formula & symmetry & system & theory & remark & result \\
\hline
3R β-cuprous thiocyanate & - & P on the S site & r2SCAN with HSE06 band edges & - & acceptor ionization energy (0/-1) 1.15 eV; E_CBM - E(0/-1) 2.27 eV \\
orthorhombic Nb2PS10 & P21212, #18 & O on the S site, 4c site (0.19, 0.72, 0.07) & HSE06 & - & E(0/-2) - E_VBM 1.44 eV; E_CBM - E(0/-2) 0.92 eV \\
CaAl2SiO6 & Cc & Li on Ca's site & DD-RSH-CAM & further charges may be stable & acceptor ionization energy (0/-1) 2.92 eV; E_CBM - E(0/-1) 5.79 eV \\
orthorhombic calcium indium sulfide & Cccm, #66 & In on the Ca site & HSE06 & - & E(+1/0) - E_VBM 1.53 eV; donor ionization energy (+1/0) 1.57 eV; acceptor ionization energy (0/-1) 1.59 eV; E_CBM - E(0/-1) 1.52 eV \\
tetragonal ZnCu2GeTe4 & I-4, #82 & Ni on the Zn site & r2SCAN+rVV10 with HSE06 band edges & - & acceptor ionization energy (0/-1) 0.54 eV; E_CBM - E(0/-1) 0.01 eV \\
tetragonal Ta3Ba2CsO10 & P4/mmm, #123 & native Ta interstitial & r2SCAN with HSE06 band edges & further charges may be stable & E(+5/+4) - E_VBM 2.95 eV; E_CBM - E(+5/+4) 0.43 eV \\
alpha-aluminum(III) oxide & - & defect pair of Zr on the Al site and Zr on the Al site & HSE06 & - & E(-1/-2) - E_VBM 7.74 eV; E_CBM - E(-1/-2) 0.37 eV \\
monoclinic CdHgO2 & C2/m, #12 & H in an interstitial position & HSE06 & The perfect crystal gains by a distortion that a defect or a carrier set off in another calculation, so it is probably unstable at 0 K, and these numbers are for the undistorted form & E(+1/0) - E_VBM 1.91 eV; donor ionization energy (+1/0) 0.07 eV \\
alumotantite (aluminum orthotantalate) & - & Al on the Ta site & r2SCAN with HSE06 band edges & further charges may be stable & E(-1/-2) - E_VBM 1.76 eV; E_CBM - E(-1/-2) 3.19 eV \\
tetragonal CuSrTeF & P4/nmm, #129 & Li on the Sr site & r2SCAN with HSE06 band edges & - & acceptor ionization energy (0/-1) 0.08 eV; E_CBM - E(0/-1) 2.46 eV \\
monoclinic ZnCu2SiTe3S & Cm, #8 & N on the S site & DD-RSH-CAM & - & acceptor ionization energy (0/-1) 0.03 eV; E_CBM - E(0/-1) 1.26 eV \\
m-zirconium(IV) oxide & - & defect pair of an O vacancy defect and F on the O site & HSE06 & - & E(+3/+2) - E_VBM 3.55 eV; E_CBM - E(+3/+2) 1.65 eV; E(+2/+1) - E_VBM 3.81 eV; E_CBM - E(+2/+1) 1.40 eV; E(+1/0) - E_VBM 4.70 eV; donor ionization energy (+1/0) 0.51 eV \\